{"compound": "Ba3SrZn2P2Sb2", "space_group": "Pm", "method": "r2SCAN+SOC", "formation energy from the elements [eV per atom]": -1.08}
{"compound": "F6IrK4Mg2O6Ti", "space_group": "I4/mmm, no. 139", "method": "hybrid DFT (HSE06)", "calculated direct gap Eg^dir [eV]": 1.85}